Calculated properties

anatase TiO2 (space group I41/amd), Al on Ti's site next to Y on Ti's site / r2SCAN (remark: the host may rearrange around Al_Ti–Y_Ti(+1); a lower state of Al_Ti–Y_Ti(+1) may be missing; the host may rearrange around Y_Ti(+1)) / binding energy of the complex for Al_Ti[0] + Y_Ti[+] ⇌ (Al_Ti–Y_Ti)[+] (> 0 is attractive): 0.56 eV
zinc-blende GaP (space group F-43m), S_P–V_Ga complex / r2SCAN (remark: v_Ga can rearrange into a lower defect) / binding energy of the complex for S_P[+] + V_Ga[-] ⇌ (S_P–V_Ga)[0] (> 0 is attractive): 1.19 eV / binding energy of the complex for S_P[+] + V_Ga[2-] ⇌ (S_P–V_Ga)[-] (> 0 is attractive): 1.44 eV / binding energy of the complex for S_P[+] + V_Ga[3-] ⇌ (S_P–V_Ga)[2-] (> 0 is attractive): 1.70 eV
wurtzite GaN, B_Ga–Ge_Ga complex / r2SCAN / binding energy of the complex for B_Ga[0] + Ge_Ga[+] ⇌ (B_Ga–Ge_Ga)[+] (> 0 is attractive): -0.03 eV
baddeleyite-type HfO2, Zr_Hf–V_O complex / PBE0 / binding energy of the complex for Zr_Hf[0] + V_O[2+] ⇌ (Zr_Hf–V_O)[2+] (> 0 is attractive): 0.02 eV / binding energy of the complex for Zr_Hf[0] + V_O[+] ⇌ (Zr_Hf–V_O)[+] (> 0 is attractive): 0.07 eV / binding energy of the complex for Zr_Hf[0] + V_O[0] ⇌ (Zr_Hf–V_O)[0] (> 0 is attractive): 0.07 eV / binding energy of the complex for Zr_Hf[0] + V_O[-] ⇌ (Zr_Hf–V_O)[-] (> 0 is attractive): 0.24 eV / binding energy of the complex for Zr_Hf[-] + V_O[-] ⇌ (Zr_Hf–V_O)[2-] (> 0 is attractive): 0.25 eV
sapphire (Al2O3), C_Al–Ca_Al complex / r2SCAN (remark: the host may rearrange around C_Al(-2)) / binding energy of the complex for C_Al[2-] + Ca_Al[-] ⇌ (C_Al–Ca_Al)[3-] (> 0 is attractive): 0.14 eV
m-O2Zr, Ge_Zr–Ta_Zr complex / HSE06 (remark: some electrons of Ge_Zr–Ta_Zr(-2) may be the host's own) / binding energy of the complex for Ge_Zr[2-] + Ta_Zr[0] ⇌ (Ge_Zr–Ta_Zr)[2-] (> 0 is attractive): 0.12 eV
C (space group Fd-3m), Al_C–V_C complex / r2SCAN (remark: Al_C–v_C(-3) may not be converged) / binding energy of the complex for Al_C[-] + V_C[2-] ⇌ (Al_C–V_C)[3-] (> 0 is attractive): 7.04 eV
alpha-quartz O2Si, Ga_Si–Li_i complex / HSE06 (remark: Ga_Si–Li_i can rearrange into a lower defect) / binding energy of the complex for EF at the VBM (> 0 is attractive): 0.22 eV / binding energy of the complex for EF at midgap (> 0 is attractive): 1.39 eV / binding energy of the complex for neutral defects (> 0 is attractive): 7.44 eV
HfO4Zr (space group Pc), La_Zr–Mg_Hf complex, an ordered alloy / r2SCAN (remark: the host may rearrange around La_Zr–Mg_Hf(-1); the host may rearrange around Mg_Hf(0)) / binding energy of the complex for La_Zr[-] + Mg_Hf[0] ⇌ (La_Zr–Mg_Hf)[-] (> 0 is attractive): 1.08 eV
β-Ga2O3 (space group C2/m), Zn_Ga–Zn_Ga complex / r2SCAN (remark: the host may rearrange around Zn_Ga–Zn_Ga(+1)) / binding energy of the complex for Zn_Ga[0] + Zn_Ga[+] ⇌ (Zn_Ga–Zn_Ga)[+] (> 0 is attractive): 0.40 eV
zinc-blende CdTe (space group F-43m), P_Te–H_i complex / r2SCAN / binding energy of the complex for P_Te[-] + H_i[+] ⇌ (P_Te–H_i)[0] (> 0 is attractive): 1.26 eV
beta-N4Si3, Si_N–O_i complex / PBE0 (remark: Si_N–O_i(+3) can rearrange into a lower defect; the host may rearrange around Si_N–O_i(+3); Si_N–O_i can rearrange into a lower defect) / binding energy of the complex for Si_N[2+] + O_i[+] ⇌ (Si_N–O_i)[3+] (> 0 is attractive): 4.66 eV
HfSiO4 (space group I41/amd), N on O's site next to P on Si's site / HSE06 (remark: N_O–P_Si(-4) has rearranged away from the named sites; some electrons of N_O–P_Si(-4) may be the host's own; some electrons of P_Si(-3) may be the host's own) / binding energy of the complex for N_O[-] + P_Si[3-] ⇌ (N_O–P_Si)[4-] (> 0 is attractive): -0.55 eV
diamond-cubic Ge, P_Ge–S_Ge complex / HSE06 / binding energy of the complex for P_Ge[+] + S_Ge[0] ⇌ (P_Ge–S_Ge)[+] (> 0 is attractive): 1.02 eV
zinc-blende AlAs, V_Al–H_i complex / HSE06 (remark: v_Al–H_i can rearrange into a lower defect; v_Al can rearrange into a lower defect) / binding energy of the complex for EF at midgap (> 0 is attractive): 2.28 eV / binding energy of the complex for EF at the CBM (> 0 is attractive): 0.53 eV / binding energy of the complex for neutral defects (> 0 is attractive): 2.77 eV
CaF2 (space group Fm-3m), La on Ca's site next to Y on Ca's site / HSE06 (remark: the host may rearrange around La_Ca–Y_Ca(-1); the host may rearrange around Y_Ca(-1)) / binding energy of the complex for La_Ca[0] + Y_Ca[-] ⇌ (La_Ca–Y_Ca)[-] (> 0 is attractive): 1.23 eV